compound & space group & method & remark & result \\
\hline
MnCdB$_4$H$_{16}$ & Cmm2 & WC & another spin order may be lower & total spin moment 5.00 μB/formula unit \\
Fe$_3$Ni$_2$ intermetallic & R$\bar{3}$m & DFT-r2SCAN & - & net moment 9.92 μB/formula unit \\
corundum-type vanadium(III) oxide & - & r2SCAN+rVV10 & other calculations of this phase find no net moment & magnetic moment 4.0 μB/formula unit \\
potassium calcium chromium chloride (KCaCrCl$_6$) & P$\bar{3}$1c & r2SCAN+U+rVV10 & - & magnetic moment 3.00 μB/formula unit \\
beta-tin monoselenide & - & r2SCAN+rVV10 & - & magnetic moment per formula unit 0.00 μB \\
LaCu$_2$Al$_3$ intermetallic & P6/mmm & DFT-r2SCAN & - & total spin moment 0.00 μB/formula unit \\
Cu$_2$Ge$_3$As$_2$Te$_2$ & Imm2 & r2SCAN+rVV10 & - & total magnetic moment 0.00 μB per formula unit \\
Gd$_2$CF$_2$ & P$\bar{3}$m1 & DFT-HSE06 & - & net magnetic moment 0.00 μB/formula unit \\
Zn3BeSe4 & I-42m & r2SCAN+rVV10 & - & total magnetic moment 0.00 μB per formula unit \\
NbW$_2$Mo$_3$Co$_7$ intermetallic & R3m & v2-sregTM & another spin order may be lower & total magnetic moment per formula unit 2.79 μB \\
TlMnCl$_3$ (thallium manganese chloride) & Pnma & r2SCAN+rVV10 & - & total spin moment 0.00 μB per formula unit \\
Co$_3$NiTi$_4$ intermetallic & Im$\bar{3}$m & DFT-PBE & another spin order may be lower & net moment 2.17 μB/formula unit \\
spinel magnesium chromite & - & HSEsol & in its own antiferromagnetic order & total magnetic moment per formula unit 0.00 μB \\
lithium iron silicide (LiFe$_6$Si$_4$) & R$\bar{3}$m & PW91 & another spin order may be lower & total magnetization per formula unit 8.89 μ_B \\
chromium aluminum nitride (Cr$_4$AlN$_3$) & P6$_3$/mmc & AM05 & another spin order may be lower & magnetic moment 7.95 μB/formula unit \\
LiIn$_2$S$_3$Br & R$\bar{3}$m & r2SCAN+rVV10 & - & total magnetization per formula unit 0.00 μ_B \\